Calculated properties

* AgGaTeS [No. 9]: r2SCAN and r2SCAN+rVV10 max. polar LO freq. 364 cm-1
* Rb2AsHCl6 [No. 8]: r2SCAN+rVV10 As quadrupolar coupling constant C_Q (absolute value) 48.5 MHz, highest As NQR frequency 24.4 MHz, zz component of the H electric-field-gradient tensor in its principal axis system 0.67 ×10²¹ V/m², electric field gradient asymmetry η at the hydrogen nucleus 0.00, H quadrupolar coupling constant C_Q (absolute value) 0.046 MHz, highest H NQR frequency 0.035 MHz
* RbLiMn2Br6 [C2/c]: r2SCAN+U+rVV10 NN Li–Br separation 2.48 Å, NN Mn–Br separation 2.48 Å, NN Rb–Br separation 3.31 Å
* Hf4CN3 [Pm-3m]: r²SCAN temperature coefficient of resistivity at 300 K 0.42 % per K, volume resistivity at 77 K 1.8 μΩ cm, electrical resistivity ρ at 300 K of a 8 nm wire oriented along the most favourable of the three axes 23 μΩ cm, electronic mean free path λ at T = 300 K weighted by contribution to the current 6.3 nm, Drude scattering time τ at 300 K 5.9 fs, electron thermal conductivity k_e at 300 K (WF law) 50 W/mK
* Sc2HfIr3 [Cmmm]: r²SCAN zz component of the Sc electric-field-gradient tensor in its principal axis system -0.93 ×10²¹ V/m², electric field gradient asymmetry η at the scandium nucleus 0.31, Sc quadrupolar coupling constant C_Q (absolute value) 4.97 MHz, highest Sc NQR frequency 1.05 MHz
* Cu2HfSeS2 [No. 12]: r²SCAN NN Cu–S separation 2.20 Å, NN Hf–S separation 2.43 Å, NN Cu–Se separation 2.47 Å
* MgCd2ZnTe4 [No. 160]: GGA-PBEsol (remark: doubtful) ε_∞ (isotropic average) 8.102, direction-averaged n(0) 2.846
* BaMo6Te8 [No. 148]: r2SCAN+rVV10 E_f -0.5 eV per atom
* NpIn3 [No. 221], Y_Np, 1 in every 8 substituted: CAM-B3LYP total spin magnetic moment of the cell 4 Bohr magnetons, largest on-site spin moment 3.891 Bohr magnetons
* CsRb2MoCl6 [No. 59]: r2SCAN+U+rVV10 E_f -1.9 eV per atom
* InHF [C2/m]: r2SCAN+rVV10 σ_abs/V for a small spherical nanoparticle in water at λ = 400–700 nm 14 μm²/μm³, σ_abs/V for a small spherical nanoparticle in water at λ = 700–1350 nm 3.0 μm²/μm³
* WN [P63/mmc], (20-21) surface: r²SCAN E_vac − E_F 4.7 eV [experimental value: WN (phase not stated): work function = 5 eV (capacitor top electrode material)]
* Y2ZnS4 [No. 62], holes: HSE06 + SOC highest power factor normalised by the relaxation time at 300 K with a Seebeck coefficient of magnitude no less than 100 microvolts per K 6.6 ×10¹⁰ W/(m K² s)
* TiMnIrNi [No. 47]: GGA-PBEsol (remark: not the ground state; doubtful: it relaxed to a cell whose proportions differ from the given one's by over 8%) average volume per atom 13 Å³/atom
* RhNbO4 [No. 109], T/K = 600: r²SCAN wavenumber below which vibrational modes carry 50% of the heat current 82 cm-1, wavenumber below which vibrational modes carry 90% of the heat current 246 cm-1
* K2PuO4 [No. 139]: r²SCAN energy above hull (E_hull) 0.0 meV atom⁻¹, cohesive energy 4.80 eV per atom, density ρ 5.30 g/cm³, E_form (SOC) -2.534 eV per atom
* Na2AgNpSe4 [No. 10]: r²SCAN Ag spin moment magnitude (with SOC) 0.17 Bohr magnetons, Np spin moment magnitude (with SOC) 2.84 Bohr magnetons, Se spin moment magnitude (with SOC) 0.18 Bohr magnetons, net spin magnetisation including spin-orbit coupling 1.96 μB per formula unit
* Sn3TeS2 [No. 71]: r2SCAN+rVV10 zz component of the Te electric-field-gradient tensor in its principal axis system -8.33 ×10²¹ V/m², zz component of the S electric-field-gradient tensor in its principal axis system 1.20 ×10²¹ V/m², S quadrupolar coupling constant C_Q (absolute value) 2.02 MHz, highest S NQR frequency 1.01 MHz
* Sr2ZnCoO2Se2 [No. 156], T/K = 300: r²SCAN median group velocity of heat-carrying phonons along the direction of lowest thermal conductivity 1.8 km s⁻¹, τ_median of heat carriers along the axis of smallest κ 13 ps
* Ba2Pd6AuP [C2/m]: r²SCAN plasma frequency ω_p 2.27 eV, Fermi velocity v_F (rms) 3.89 ×10⁵ m/s, ρ·λ 40.2 ×10⁻¹⁶ Ω m², minimum plasma frequency 1.57 eV, maximum plasma frequency 2.58 eV, ρ_0λ along the best axis 31.3 ×10⁻¹⁶ Ω m²
* NpPN [No. 63]: r²SCAN worst-axis resistivity scaling figure of merit ρ_0 × λ 540 ×10⁻¹⁶ Ω m²
* β-Ga2O3 [C2/m], Mo on Ga's site, site 4i at 0.09 0 0.29: DD-RSH-CAM charge-state transition level (2+/3+) referenced to the VBM 2.53 eV, charge-state transition level (2+/3+) under the CBM 3.20 eV, charge-state transition level (+/2+) referenced to the VBM 3.40 eV, charge-state transition level (+/2+) under the CBM 2.32 eV, charge-state transition level (0/+) referenced to the VBM 5.36 eV, charge-state transition level (0/+) under the CBM 0.37 eV
* CaSc2Ga3 [No. 123]: r²SCAN average volume per atom 20 Å³/atom
* CuAu-I InAlAs2: r2SCAN+rVV10 As 4p PDOS per atom integrated over occupied states 3.8, band center ε_4p − E_VBM of occupied As states -2.64 eV
* IrSiS [No. 4]: r²SCAN average volume per atom 16 Å³/atom
* P42/mnm GeO2(100) on P42/mnm SnO2(110): r2SCAN+rVV10 with HSE06 band edges hole barrier from GeO2 into SnO2 0.128 eV, electron barrier from SnO2 into GeO2 1.03 eV
* TaV5Pt2 [No. 115]: r²SCAN average atomic basin volume of tantalum from Bader analysis 14.9 Å³, average atomic basin volume of vanadium from Bader analysis 11.1 Å³, average atomic basin volume of platinum from Bader analysis 22.8 Å³
* C12H22ClNO4 [No. 4]: r2SCAN+rVV10 zz component of the N electric-field-gradient tensor in its principal axis system 2.50 ×10²¹ V/m², electric field gradient asymmetry η at the nitrogen nucleus 0.89, N quadrupolar coupling constant C_Q (absolute value) 1.24 MHz, highest N NQR frequency 1.20 MHz, zz component of the Cl electric-field-gradient tensor in its principal axis system -2.59 ×10²¹ V/m², electric field gradient asymmetry η at the chlorine nucleus 0.51
* Sc2TiN3 [No. 71]: r²SCAN lowest Γ-point phonon frequency excluding acoustic modes (imaginary reported as negative) 223.6 cm-1
* niobium tin carbide MAX phase [No. 194]: r²SCAN intrinsic resistivity at 300 K 18 μΩ cm [experimental value: resistivity = 57.7 μΩ cm (211 MAX phase, 300 K)]
* ErIr3B2 [P6/mmm]: r²SCAN E_f -0.8 eV per atom
* Ca3Ti3Cu4 [No. 176]: r²SCAN (remark: the magnetic order is undecided) site magnetic moment (max.) 0.81 Bohr magnetons, magnetisation μ_0M 0.00 T, magnitude of the spin polarization at the Fermi level 0.00 %, energy advantage of parallel spin alignment over the best alternative arrangement -2 meV per magnetic atom